Calculated properties

CaSO4 [Pmn21] by r²SCAN => average atomic basin volume of calcium from Bader analysis 12.2 Å³, average atomic basin volume of sulfur from Bader analysis 3.4 Å³, average atomic basin volume of oxygen from Bader analysis 15.3 Å³
C13H16F3NO [P-1] by r2SCAN+rVV10 => average atomic basin volume of carbon from Bader analysis 9.1 Å³, average atomic basin volume of hydrogen from Bader analysis 6.4 Å³, average atomic basin volume of oxygen from Bader analysis 15.8 Å³, average atomic basin volume of nitrogen from Bader analysis 13.3 Å³, average atomic basin volume of fluorine from Bader analysis 15.3 Å³
monoclinic SmMo2SbO9 [C2/c] by r²SCAN => average atomic basin volume of samarium from Bader analysis 14.9 Å³, average atomic basin volume of molybdenum from Bader analysis 11.1 Å³, average atomic basin volume of antimony from Bader analysis 22.8 Å³, average atomic basin volume of oxygen from Bader analysis 16.5 Å³
monoclinic Mg8Ga2Sn [C2/m] by r²SCAN => average atomic basin volume of magnesium from Bader analysis 9.3 Å³, average atomic basin volume of gallium from Bader analysis 51.4 Å³, average atomic basin volume of tin from Bader analysis 56.7 Å³
spinel magnesium indium oxide [Fd-3m] by r²SCAN => average atomic basin volume of magnesium from Bader analysis 5.7 Å³, average atomic basin volume of indium from Bader analysis 11.4 Å³, average atomic basin volume of oxygen from Bader analysis 15.3 Å³
hexagonal TiVZn6 [P-6m2] by r²SCAN => average atomic basin volume of titanium from Bader analysis 11.1 Å³, average atomic basin volume of vanadium from Bader analysis 12.0 Å³, average atomic basin volume of zinc from Bader analysis 15.2 Å³
monoclinic C2H9MnNO7P2 [Cc] by r2SCAN+U+rVV10 => average atomic basin volume of nitrogen from Bader analysis 9.8 Å³, average atomic basin volume of hydrogen from Bader analysis 3.4 Å³, average atomic basin volume of manganese from Bader analysis 10.2 Å³, average atomic basin volume of carbon from Bader analysis 9.6 Å³, average atomic basin volume of phosphorus from Bader analysis 3.4 Å³, average atomic basin volume of oxygen from Bader analysis 16.0 Å³
rhombohedral Ni3AuP8 [R-3] by r²SCAN => average atomic basin volume of nickel from Bader analysis 10.5 Å³, average atomic basin volume of gold from Bader analysis 17.5 Å³, average atomic basin volume of phosphorus from Bader analysis 15.4 Å³
La3Mg3Pd2Au [P-62m] by r²SCAN => average atomic basin volume of lanthanum from Bader analysis 24.8 Å³, average atomic basin volume of magnesium from Bader analysis 9.5 Å³, average atomic basin volume of palladium from Bader analysis 35.9 Å³, average atomic basin volume of gold from Bader analysis 45.0 Å³
tetragonal Sr5Ag2Sn [I4/mcm] by r²SCAN => average atomic basin volume of strontium from Bader analysis 25.6 Å³, average atomic basin volume of silver from Bader analysis 45.8 Å³, average atomic basin volume of tin from Bader analysis 69.6 Å³
tetragonal NaBCl4 [I-42m] by r²SCAN => average atomic basin volume of sodium from Bader analysis 10.4 Å³, average atomic basin volume of boron from Bader analysis 2.5 Å³, average atomic basin volume of chlorine from Bader analysis 31.7 Å³
monoclinic BaCrN3 [P2_1/m] by r²SCAN => average atomic basin volume of barium from Bader analysis 24.2 Å³, average atomic basin volume of chromium from Bader analysis 9.1 Å³, average atomic basin volume of nitrogen from Bader analysis 13.9 Å³
orthorhombic Na8Bi2Te [Immm] by r2SCAN+rVV10 => average atomic basin volume of sodium from Bader analysis 11.5 Å³, average atomic basin volume of bismuth from Bader analysis 75.6 Å³, average atomic basin volume of tellurium from Bader analysis 70.4 Å³
tetragonal SrMgZn2Ga [I4mm] by r²SCAN => average atomic basin volume of strontium from Bader analysis 20.7 Å³, average atomic basin volume of magnesium from Bader analysis 10.3 Å³, average atomic basin volume of zinc from Bader analysis 26.0 Å³, average atomic basin volume of gallium from Bader analysis 28.0 Å³
hexagonal V4AuC3 [P6_3/mmc] by r²SCAN => average atomic basin volume of vanadium from Bader analysis 8.3 Å³, average atomic basin volume of gold from Bader analysis 20.6 Å³, average atomic basin volume of carbon from Bader analysis 10.5 Å³
tetragonal La2MgRh2 [P4/mbm] by r²SCAN => average atomic basin volume of lanthanum from Bader analysis 22.3 Å³, average atomic basin volume of magnesium from Bader analysis 12.9 Å³, average atomic basin volume of rhodium from Bader analysis 30.1 Å³
orthorhombic Hf4PtN2 [Cmcm] by r²SCAN => average atomic basin volume of hafnium from Bader analysis 13.6 Å³, average atomic basin volume of platinum from Bader analysis 26.7 Å³, average atomic basin volume of nitrogen from Bader analysis 12.7 Å³
C7H9NO [P21/c] by r2SCAN+rVV10 => average atomic basin volume of carbon from Bader analysis 10.3 Å³, average atomic basin volume of hydrogen from Bader analysis 5.6 Å³, average atomic basin volume of oxygen from Bader analysis 15.0 Å³, average atomic basin volume of nitrogen from Bader analysis 15.1 Å³
hexagonal YPd3Al2 [P6_3/mmc] by r²SCAN => average atomic basin volume of yttrium from Bader analysis 14.9 Å³, average atomic basin volume of palladium from Bader analysis 23.8 Å³, average atomic basin volume of aluminum from Bader analysis 8.4 Å³
trigonal BaOs2O6 [P-31m] by r²SCAN => average atomic basin volume of barium from Bader analysis 25.9 Å³, average atomic basin volume of osmium from Bader analysis 11.2 Å³, average atomic basin volume of oxygen from Bader analysis 14.8 Å³
K4CdV5O15Cl [P4] by r²SCAN => average atomic basin volume of potassium from Bader analysis 21.0 Å³, average atomic basin volume of cadmium from Bader analysis 14.8 Å³, average atomic basin volume of vanadium from Bader analysis 7.7 Å³, average atomic basin volume of oxygen from Bader analysis 18.1 Å³, average atomic basin volume of chlorine from Bader analysis 31.6 Å³
monoclinic MnFeSe4 [P2/m] by r2SCAN+rVV10 => average atomic basin volume of manganese from Bader analysis 10.2 Å³, average atomic basin volume of iron from Bader analysis 10.2 Å³, average atomic basin volume of selenium from Bader analysis 25.1 Å³
PtCu4Au [Pmmm] by r²SCAN => average atomic basin volume of platinum from Bader analysis 17.4 Å³, average atomic basin volume of copper from Bader analysis 11.0 Å³, average atomic basin volume of gold from Bader analysis 17.9 Å³
rhombohedral Y8Ge3BiTe4 [R-3m] by r2SCAN+rVV10 => average atomic basin volume of yttrium from Bader analysis 16.8 Å³, average atomic basin volume of germanium from Bader analysis 36.4 Å³, average atomic basin volume of bismuth from Bader analysis 41.2 Å³, average atomic basin volume of tellurium from Bader analysis 41.4 Å³